First-principles data

monoclinic ZrU2Na2S6 [C2/m]
functional: r2SCAN
total DOS at the Fermi energy calculated with SOC: 0.13 per eV per atom

monoclinic Hg2TeO4 [C2/c]
functional: HSE06
calculated band gap: 2.62 eV

zinc-blende CdSe [F-43m], electrons
functional: r2SCAN+SOC
Seebeck coefficient S at T = 600 K and doping concentration 1e+18 cm⁻³: -293 μV K⁻¹
Seebeck coefficient S at T = 600 K and doping concentration 1e+19 cm⁻³: -125 μV K⁻¹

MgRh on 3C-SiC(001)
functional: r2SCAN with HSE06 band edges
remark: this method failed its lab check
Schottky barrier height for electrons: 1.20 eV
Schottky barrier height for holes: 1.02 eV

tetragonal Ir3NiCa2Si4 [P-4m2]
functional: r2SCAN
formation energy from the elements: -0.86 eV/atom

tetragonal BiBa2K2Sb [P-4m2], (100)-plane biaxial strain: -2.25%, cell clamped out of plane
functional: r2SCAN
ε(0): 8.8

Si(001) contacted by BaSi6, with interfacial Er
functional: r2SCAN with HSE06 band edges
remark: this method failed its lab check; 4f levels left out
Schottky barrier height for electrons: 0.15 eV
Schottky barrier height for holes: 0.97 eV

tetragonal Ga4PdNi3Y2 [P-4m2]
functional: r2SCAN
number of electrons in occupied 4d states per Y atom: 2.0
occupied Y 4d band center relative to the Fermi level: -2.52 eV
number of electrons in occupied 3d states per Ni atom: 8.9
occupied Ni 3d band center relative to the Fermi level: -1.87 eV
number of electrons in occupied 4d states per Pd atom: 9.2
occupied Pd 4d band center relative to the Fermi level: -3.71 eV

orthorhombic V3O7 [Pmmn]
functional: r2SCAN+U+rVV10
phonon cut-off frequency ν_max: 1104 1/cm
highest zone-centre LO frequency: 1094 1/cm
average phonon frequency: 428 1/cm
Debye characteristic temperature from the first moment of the phonon spectrum: 821 K
widest gap in the phonon density of states: 151 1/cm
zero-point vibrational energy (ZPVE): 79.6 meV per atom

Co14Ni [P42/mnm], interstitial O
functional: r2SCAN
ΔV on adding one O atom: 10.3 Å3
change in total magnetization of the cell upon insertion of one O atom: 0.34 μ_B

triclinic AuPd8Sr7F48 [P-1]
functional: a learned potential, on a structure that the potential relaxed and DFT didn't
volume after relaxation with a machine-learning interatomic potential instead of DFT: 14.40 Å3/atom
E_f (MLIP energy and geometry, not DFT-relaxed): -2.239 eV/atom
MLIP energy above competing phases (MLIP-relaxed structure, no DFT relaxation): 40 meV per atom

monoclinic Ag4Pt7 [C2/m]
functional: r2SCAN
Drude plasma energy ħΩ_p: 4.62 eV
Fermi-surface rms average of vF: 4.24 ×10⁵ m/s
ρ0λ product: 10.8 ×10⁻¹⁶ Ω m²
ωp,min: 3.30 eV
ωp,max: 6.10 eV
ρ × λ (best axis): 6.37 ×10⁻¹⁶ Ω m²